First-principles data

intermetallic Ca3InGa [Cmcm, no. 63] was studied in DFT-r2SCAN, where its gallium 4p occupation number per atom equals 2.9 and its barycentre of the filled part of the Ga 4p band referenced to the Fermi energy equals -1.48 eV.
Within DFT-r2SCAN, Tl2C2O4 (thallium oxalate) [P21/c, no. 14] is found to have a thallium 6s occupation number per atom of 1.8, a mean energy of the filled thallium 6s states measured from the valence band edge of -2.99 eV, a thallium 6p occupation number per atom of 0.6, a mean energy of the filled thallium 6p states measured from the valence band edge of -3.43 eV, a carbon 2p occupation number per atom of 1.9 and a mean energy of the filled carbon 2p states measured from the valence band edge of -6.69 eV.
Within DFT-r2SCAN, intermetallic WFe5Ir6 [Immm, no. 71] is found to have a tungsten 5d occupation number per atom of 4.9, a barycentre of the filled part of the W 5d band referenced to the Fermi energy of -3.77 eV, an iron 3d occupation number per atom of 6.5, a barycentre of the filled part of the Fe 3d band referenced to the Fermi energy of -3.57 eV, an iridium 5d occupation number per atom of 8.0 and a barycentre of the filled part of the Ir 5d band referenced to the Fermi energy of -3.45 eV.
Within DFT-r2SCAN, the bismuth gallium aluminum oxide BiGa2AlO6 [C2/c, no. 15] is found to have a bismuth 6s occupation number per atom of 1.8, a mean energy of the filled bismuth 6s states measured from the valence band edge of -7.91 eV, a bismuth 6p occupation number per atom of 1.2, a mean energy of the filled bismuth 6p states measured from the valence band edge of -3.50 eV, a gallium 4s occupation number per atom of 0.5 and a mean energy of the filled gallium 4s states measured from the valence band edge of -5.93 eV.
Na2TeO4 (disodium tellurate) [Pbcn, no. 60] was studied in DFT-r2SCAN, where its tellurium 5s occupation number per atom equals 0.7, its mean energy of the filled tellurium 5s states measured from the valence band edge equals -9.24 eV, its tellurium 5p occupation number per atom equals 1.3, its mean energy of the filled tellurium 5p states measured from the valence band edge equals -5.04 eV, its oxygen 2p occupation number per atom equals 5.1 and its mean energy of the filled oxygen 2p states measured from the valence band edge equals -2.05 eV.
Within r2SCAN+rVV10, ordered BiAs0.5P0.5 [R3m, no. 160] is found to have a bismuth 6s occupation number per atom of 1.9, a barycentre of the filled part of the Bi 6s band referenced to the Fermi energy of -11.13 eV, a bismuth 6p occupation number per atom of 2.7, a barycentre of the filled part of the Bi 6p band referenced to the Fermi energy of -3.80 eV, an arsenic 4s occupation number per atom of 1.8 and a barycentre of the filled part of the As 4s band referenced to the Fermi energy of -10.90 eV.
intermetallic Ni4IrPt3 [C2/m, no. 12] was studied in DFT-r2SCAN, where its nickel 3d occupation number per atom equals 8.7, its barycentre of the filled part of the Ni 3d band referenced to the Fermi energy equals -2.08 eV, its iridium 5d occupation number per atom equals 8.0, its barycentre of the filled part of the Ir 5d band referenced to the Fermi energy equals -3.20 eV, its platinum 5d occupation number per atom equals 9.0 and its barycentre of the filled part of the Pt 5d band referenced to the Fermi energy equals -3.74 eV.
Within DFT-r2SCAN, LaNi2GeN [Cmcm] is found to have a germanium 4s occupation number per atom of 1.4, a barycentre of the filled part of the Ge 4s band referenced to the Fermi energy of -9.28 eV, a germanium 4p occupation number per atom of 3.0, a barycentre of the filled part of the Ge 4p band referenced to the Fermi energy of -3.47 eV, a nitrogen 2p occupation number per atom of 4.0 and a barycentre of the filled part of the N 2p band referenced to the Fermi energy of -3.32 eV.
Within DFT-r2SCAN, the rhodium hafnium germanide Rh2HfGe [I4/mmm, no. 139] is found to have a rhodium 4d occupation number per atom of 8.3, a barycentre of the filled part of the Rh 4d band referenced to the Fermi energy of -3.28 eV, a hafnium 5d occupation number per atom of 3.0, a barycentre of the filled part of the Hf 5d band referenced to the Fermi energy of -3.64 eV, a germanium 4s occupation number per atom of 1.3 and a barycentre of the filled part of the Ge 4s band referenced to the Fermi energy of -10.04 eV.
La2Au4GeBi [P-3m1, no. 164] was studied in DFT-r2SCAN, where its germanium 4s occupation number per atom equals 1.7, its barycentre of the filled part of the Ge 4s band referenced to the Fermi energy equals -7.93 eV, its germanium 4p occupation number per atom equals 3.0, its barycentre of the filled part of the Ge 4p band referenced to the Fermi energy equals -2.45 eV, its bismuth 6s occupation number per atom equals 1.8 and its barycentre of the filled part of the Bi 6s band referenced to the Fermi energy equals -10.96 eV.
BaV2O2F8 [P-1] was studied in r2SCAN+rVV10, where its fluorine 2p occupation number per atom equals 5.6 and its mean energy of the filled fluorine 2p states measured from the valence band edge equals -2.02 eV.
La3Y3Si4 [Amm2] was studied in DFT-r2SCAN, where its silicon 3p occupation number per atom equals 3.0 and its barycentre of the filled part of the Si 3p band referenced to the Fermi energy equals -2.29 eV.
Within r2SCAN+U+rVV10, FeSn2O2Cl2 [C2/m, no. 12] is found to have an oxygen 2p occupation number per atom of 5.0, a mean energy of the filled oxygen 2p states measured from the valence band edge of -4.09 eV, a chlorine 3p occupation number per atom of 5.5 and a mean energy of the filled chlorine 3p states measured from the valence band edge of -3.19 eV.
Within DFT-r2SCAN, TiFe2Al5 [I4/mmm] is found to have a titanium 3d occupation number per atom of 3.2, a barycentre of the filled part of the Ti 3d band referenced to the Fermi energy of -1.92 eV, an iron 3d occupation number per atom of 6.8, a barycentre of the filled part of the Fe 3d band referenced to the Fermi energy of -2.93 eV, an aluminum 3p occupation number per atom of 2.3 and a barycentre of the filled part of the Al 3p band referenced to the Fermi energy of -4.16 eV.
Within r2SCAN+rVV10, C6H8ClNO [P21/c, no. 14] is found to have a carbon 2p occupation number per atom of 2.8, a mean energy of the filled carbon 2p states measured from the valence band edge of -4.81 eV, a hydrogen 1s occupation number per atom of 0.6, a mean energy of the filled hydrogen 1s states measured from the valence band edge of -6.64 eV, an oxygen 2p occupation number per atom of 4.7 and a mean energy of the filled oxygen 2p states measured from the valence band edge of -4.79 eV.
the barium calcium platinum oxide Ba2CaPtO6 [Fm-3m, no. 225] was studied in DFT-r2SCAN, where its barium 5p occupation number per atom equals 5.9, its barycentre of the filled part of the Ba 5p band referenced to the Fermi energy equals -11.24 eV, its platinum 5d occupation number per atom equals 7.0, its barycentre of the filled part of the Pt 5d band referenced to the Fermi energy equals -5.34 eV, its oxygen 2p occupation number per atom equals 5.1 and its barycentre of the filled part of the O 2p band referenced to the Fermi energy equals -2.38 eV.